DFT results

BClY (Cmcm) by r2SCAN+rVV10 → total magnetic moment per formula unit 0.00 μB
AgMnNa3O3 (Cc) by r2SCAN meta-GGA → magnetic moment 0.00 μB/formula unit
AgGaO2Sn (Pca2_1) by r2SCAN+rVV10 → total spin moment 0.00 μB per formula unit
MnSe (Cmc2_1) by HSE06 hybrid DFT → total magnetic moment per formula unit 0.00 μB
Mo2S7SeV2 (P3m1) by r2SCAN+rVV10 (remark: another spin order may be lower) → total magnetic moment 1.88 μB per formula unit
GdNi4Si (Cmmm) by DFT (PBEsol) → magnetic moment 7.07 μB per formula unit
Cl5CsK4 (I4/mmm) by r2SCAN+rVV10 → magnetic moment 0.00 μB/formula unit
Cu8Mo3O16(SO4) (Pm) by HSE06 hybrid DFT → total spin moment 4.00 μB per formula unit
H5Y4 (P-42m) by r2SCAN meta-GGA → total spin moment 0.00 μB/formula unit
In7Se4Te8Tl (P1) by r2SCAN meta-GGA → net moment 0.00 μB/formula unit
BaHfSe3 (Pnma) by r2SCAN+rVV10 → net magnetic moment 0.00 μB/formula unit
Ba3Bi2MnO9 (P-3m1) by r2SCAN meta-GGA (remark: other calculations of this phase find no net moment) → magnetic moment per formula unit 3.23 μB
BeCrO4 (I-4) by r2SCAN+rVV10 → magnetic moment 0.00 μB/formula unit
α-La2S3 by r2SCAN+rVV10 → net moment per formula unit 0.00 μB
AsMnMoP (P3m1) by r2SCAN+rVV10 (remark: not the ground state) → total spin moment 2.38 μB per formula unit
TlAcFe2O6 (Imm2) by r2SCAN+U → net magnetic moment 0.00 μB/formula unit